DFT-HSE06 run on trigonal NaLiMgS2 in P3m1 finished: magnetic moment per formula unit = 0.00 μB
DFT-r2SCAN run on Ti31N38 in P-4m2 finished: total spin moment = 0.00 μB/formula unit
DFT-r2SCAN run on tetragonal Li4Ru in I4/mmm finished: total spin moment = 0.00 μB/formula unit
r2SCAN+rVV10 run on tetragonal La2MnO4 in I4/mmm (remark: not the ground state) finished: total magnetic moment = 4.50 μB per formula unit
r2SCAN+rVV10 run on orthorhombic BaAuC6 in Immm finished: total spin moment = 0.00 μB per formula unit
DFT-PBEsol run on orthorhombic RbNa3Mg4F12 in Cmcm finished: magnetic moment = 0.00 μB/formula unit
r2SCAN+rVV10 run on monoclinic MoRuAs2 in P21 finished: total magnetic moment per formula unit = 0.00 μB
DFT-r2SCAN run on tetragonal NbTiO4 in P4/mmm (remark: another spin order may be lower) finished: total spin moment per formula unit = 1.00 μB
DFT-PBE run on cubic CaSrCrBiSe6 in F-43m (remark: another spin order may be lower) finished: total spin moment per formula unit = 2.54 μB
DFT-PBEsol run on trigonal AgCdAl8 in P3m1 finished: magnetic moment = 0.00 μB/formula unit
DFT-r2SCAN run on orthorhombic SrCa2B12O21 in Pmn21 finished: magnetic moment = 0.00 μB/formula unit
r2SCAN+rVV10 run on tetragonal CsMn2NS in I4mm finished: magnetic moment = 0.00 μB/formula unit
DFT-PBE run on hexagonal Ta6NbMn6C8 in P6/m (remark: another spin order may be lower) finished: net moment = 6.13 μB per formula unit
DFT-r2SCAN run on tetragonal PdMn in P4/mmm (remark: not the ground state) finished: net magnetic moment = 4.61 μB per formula unit
DFT-r2SCAN run on orthorhombic manganese disilicide in Fddd finished: total spin moment = 0.00 μB/formula unit
HSEsol run on MoOCl2 in C2/m (remark: in its own antiferromagnetic order) finished: net moment = 0.00 μB per formula unit
r2SCAN+U run on monoclinic MnZrV2O8 in P2 finished: net magnetic moment = 5.00 μB per formula unit
r2SCAN+rVV10 run on orthorhombic Cd3Zn2TeSe4 in Imm2 finished: net magnetic moment = 0.00 μB per formula unit
DFT-r2SCAN run on monoclinic Rb2PbGeBr6 in P21 finished: total spin moment = 0.00 μB per formula unit
DFT-r2SCAN run on monoclinic NaMn2PbF9 in C2/c (remark: another spin order may be lower) finished: net moment = 8.01 μB per formula unit
BEEF-vdW run on tetragonal SmNi2Sb2 in I4/mmm (remark: not the ground state) finished: total magnetic moment = 5.87 μB per formula unit
BEEF-vdW run on MnPt4Zn3 in Pmmm (remark: another spin order may be lower) finished: magnetic moment per formula unit = 4.53 μB
r2SCAN+rVV10 run on cubic Cs2TeF6 in Fm-3m finished: net moment per formula unit = 0.00 μB
optB86b-vdW run on 1T-MoS2 in P-3m1 finished: magnetic moment = 0.00 μB per formula unit
PBE+U run on triclinic V4Cr2Co3O18 in P-1 (remark: another spin order may be lower) finished: total magnetic moment = 5.00 μB/formula unit
revTPSS run on cubic Nb3Ir in Pm-3n finished: magnetic moment = 0.00 μB per formula unit
DFT-r2SCAN run on monoclinic Li3IrF7 in Cm finished: total magnetic moment = 1.00 μB per formula unit
DFT (LDA) run on monoclinic FeNiO2 in P2/m finished: net moment = 0.00 μB per formula unit
DFT-r2SCAN run on orthorhombic CoSnGe in Pmc21 finished: magnetic moment = 0.00 μB per formula unit
r2SCAN+rVV10 run on orthorhombic MgAl2GeN4 in Pmn21 finished: magnetic moment = 0.00 μB/formula unit
DFT-r2SCAN run on orthorhombic iron(III) niobate in Cmmm (remark: not the ground state) finished: net moment = 5.00 μB/formula unit
DFT-PBEsol run on tetragonal Mn3RhAs in P-4m2 finished: magnetic moment = 0.00 μB/formula unit